Computed values

| Formula | Symmetry | Case | measured | Functional | Result |
|---|---|---|---|---|---|
| AgC2O2 | P21/c | - | - | r2SCAN+rVV10 | computed least direct gap 1.73 eV |
| C10H15N3OS | P-1, no. 2 | - | - | r2SCAN+rVV10 | computed least direct gap 3.40 eV |
| RbInS2 | C2/c, no. 15 | lattice parameters and atomic positions from r2SCAN+rVV10 | - | r2SCAN with spin-orbit coupling | computed least direct gap 2.72 eV |
| CaSnNbN3 | Cc | no spin | - | r²SCAN | computed least direct gap 2.07 eV |
| YZnPO | R-3m, no. 166 | - | - | HSE | computed least direct gap 2.09 eV; computed band gap with spin-orbit coupling 2.02 eV |
| CdIn2Se2S2 | C2, no. 5 | - | CdIn2Se2S2 (phase not stated): band gap = 1.95 eV (298 K) | HSE | computed least direct gap 2.12 eV; computed band gap with spin-orbit coupling 2.07 eV |
| Yb5(PO4)3(OH) | P63, no. 173 | - | - | HSE | computed least direct gap 2.12 eV |
| h-yttrium manganite | P63cm, no. 185 | geometry: r2SCAN+U | optical gap = 1.28 eV (hexagonal, single crystal, 298 K, absorption edge) | LC-ωPBE | computed least direct gap 7.99 eV |